Simulation summary

According to r²SCAN, dibismuth triselenide in R3̄c, #167 has a volume of the conventional unit cell (hexagonal axes) of 944.7 Å³ and a number of atoms in the cell of 30.

At the HSE06 level, LaSmN₂ in P4/mmm, #123 (remark: doubtful: the run may have ended in a false, metastable or unconverged electronic or spin state) shows a volume of the unit cell (4 atoms) of 69.93 Å³.

At the r2SCAN+rVV10 level, Ba₂PbTeO₆ in C2/m, #12 shows a volume of the unit cell of 320.8 Å³, a number of formula units Z of 2 and a volume per atom of 16.04 Å³.

According to r²SCAN, Ba₆Pt₂Zn in P3̄1m, #162 has a conventional cell volume (Z = 1) of 421.8 Å³.

At the r2SCAN+rVV10 level, InAlSnO4 in Pnma shows a unit cell volume of 376.9 Å³, a number of formula units Z of 4 and a volume per atom of 13.46 Å³.

According to r²SCAN, Cd2Zn6S5Se3 in P3m1 has a volume of the conventional unit cell of 353.6 Å³ and a number of formula units Z of 1.

At the MACE-MPA-0 (machine-learned potential) level, TaNb₃Au in Cm, #8 shows a unit cell volume of 180.4 Å³ and a number of atoms in the cell of 10.

At the GGA-PBEsol level, lithium indate in I4₁/amd, #141 shows a conventional cell volume (16 atoms) of 174.5 Å³.

At the GGA-PBEsol level, Mg₄S₂SeTe in P2/m, #10 shows a unit cell volume of 161.0 Å³ and a number of atoms in the cell of 8.

According to WC, Pt₂ZnGa₂ in P3̄m1, #164 has a conventional cell volume (5 atoms) of 80.95 Å³.

According to SevenNet-l3i5 (machine-learned potential), Hf₄PdCd in C2/m, #12 has a cell volume V (Z = 2) of 249.1 Å³.

According to r²SCAN, LaCrFeP₂ in I4̄m2, #119 has a conventional cell volume (Z = 2) of 169.3 Å³.